Computed values

r2SCAN meta-GGA predicts that Nb3W3Mo3Mn2Fe (space group Imm2) (remark: doubtful) has a density ρ of 11.79 g/cm3, an average nearest-neighbor distance ⟨d_NN⟩ of 2.687 Å, a unit-cell parameter a of 4.401 Å, a unit cell dimension b of 13.20 Å, a cell length c of 6.226 Å and a mean nearest-neighbour (NN) distance of manganese for a coordination number of 8 of 2.690 Å.
r2SCAN meta-GGA predicts that Ba4Sr3Ag (space group P4/mmm) has a density ρ of 3.53 g/cm3.
r2SCAN meta-GGA gives BaCu4O5 (space group C2/m) a density ρ of 5.45 g/cm3, a decomposition energy (negative if stable) of 42 meV atom⁻¹ and an atomization energy per atom of 4.35 eV atom⁻¹.
r2SCAN meta-GGA predicts that CoGaSn (space group F-43m) has a density ρ of 8.095 g/cm3, an average nearest-neighbor distance ⟨d_NN⟩ of 2.545 Å, a unit-cell parameter a of 5.877 Å and a mean distance between the cobalt site and the 8 closest atoms of 2.545 Å.
r2SCAN+U predicts that CoPd2ZrO6 (space group C2/c) has a density ρ of 6.64 g/cm3 and a decomposition energy (negative if stable) of 78 meV atom⁻¹.
r2SCAN meta-GGA predicts that Au5BO4 (space group P1) has a density ρ of 12.09 g/cm3, a decomposition energy (negative if stable) of 69 meV atom⁻¹, an atomization energy per atom of 4.09 eV atom⁻¹ and a D(E_F) of 0.12 per eV per atom.
r2SCAN meta-GGA predicts that CeSi (space group Pnma) has a density ρ of 5.71 g/cm3, a decomposition energy (negative if stable) of 11 meV atom⁻¹, an atomization energy per atom of 5.06 eV atom⁻¹ and a D(E_F) of 1.15 per eV per atom. When it is measured, the density is 5.67 g/cm³ (X-ray density).
r2SCAN meta-GGA predicts that HfTi4N6 (space group C2/m) has a density ρ of 6.50 g/cm3, a decomposition energy (negative if stable) of 70 meV atom⁻¹, an atomization energy per atom of 6.67 eV atom⁻¹ and a D(E_F) of 0.31 per eV per atom.
r2SCAN meta-GGA predicts that Ba3Fe2Sc2P2O5 (space group I4/mmm) has a density ρ of 5.27 g/cm3, a decomposition energy (negative if stable) of -10 meV atom⁻¹ and an atomization energy per atom of 5.69 eV atom⁻¹.
r2SCAN meta-GGA predicts that Pt2PdSi (space group Pnma) has a density ρ of 14.79 g/cm3, a decomposition energy (negative if stable) of 36 meV atom⁻¹, an atomization energy per atom of 5.60 eV atom⁻¹ and a D(E_F) of 0.24 per eV per atom.
r2SCAN+rVV10 predicts that Bi2SnS4 (space group R-3m) has a density ρ of 6.16 g/cm3, a decomposition energy (negative if stable) of 48 meV atom⁻¹ and an atomization energy per atom of 3.41 eV atom⁻¹.
r2SCAN+rVV10 gives amorphous Sb39Ge5Se56 (remark: a learned potential made the glass) a density ρ of 5.150 g/cm3, a Young's modulus of elasticity of 19.709 GPa, a ⟨CN⟩ of 2.635, an average bond length of 2.631 Å and a formation energy of -0.166 eV atom⁻¹.